First-principles data

Compound, Space group, Functional, Remark, Result
rhombohedral Pd2KTe3, R-3m, r²SCAN+rVV10, -, total magnetic moment 0.00 μB per formula unit
orthorhombic AuF, Cmcm, r2SCAN, -, total spin moment per formula unit 0.00 μB
rhombohedral Pd3Se6S2, R-3, r2SCAN, -, M_tot per f.u. 0.00 μB
olivine Mn2GeS4, -, r2SCAN, -, net moment 0.00 μB/formula unit
trigonal Au4Ti3N2, P-3m1, r2SCAN, -, total magnetic moment per formula unit 0.00 μB
Zr2TiNbO, P4/mmm, r2SCAN, -, M_tot per f.u. 0.41 μB
triclinic HfTeI, P-1, r²SCAN+rVV10, -, magnetic moment per formula unit 0.00 μB
monoclinic Ti6C5, C2/m, LDA, -, total spin moment 0.00 μB/formula unit
tetragonal Pd2TlO4, I41/a, PBE, -, net moment 0.00 μB/formula unit
monoclinic AgCo6, C2/m, SOGGA11, another spin order may be lower, M_tot per f.u. 9.73 μB
Rb2VF4, I4/mmm, EV93, -, magnetic moment 0.00 μB/formula unit
Sr2Ga2O5, Ima2, HSE06, -, net magnetic moment 0.00 μB per formula unit
Au2TiAl, Fm-3m, r2SCAN, -, net magnetic moment 0.00 μB per formula unit
rhombohedral Pd4Y3, R-3, r2SCAN, -, M_tot per f.u. 0.00 μB
rhombohedral MnSe, R-3m, r2SCAN, -, net magnetic moment 0.00 μB/formula unit
tetragonal SiSeS, I4122, r²SCAN+rVV10, -, magnetic moment per formula unit 0.00 μB
LaIr2O6, P-31m, SOGGA, other calculations of this phase find no net moment, net magnetic moment 2.79 μB/formula unit
orthorhombic Eu2SeTe, Pmmn, sX-LDA, another spin order may be lower, total magnetic moment 14.0 μB/formula unit
cubic RuHfSn2O6, Fm-3m, WC, another spin order may be lower, magnetic moment 2.00 μB per formula unit
LaCdSb2, P4/nmm, r2SCAN, -, total magnetic moment 0.00 μB/formula unit
tetragonal Ba2As, I41/amd, r2SCAN, the magnetic order is undecided, magnetic moment 0.84 μB per formula unit
hexagonal Sn2Ge2Sb5, P6/mmm, r²SCAN+rVV10, -, total magnetic moment 0.00 μB per formula unit
cubic Gd2CaO4, Fd-3m, r2SCAN, -, net moment 0.00 μB/formula unit
cubic PdMgSi, F-43m, r2SCAN, -, magnetic moment 0.00 μB/formula unit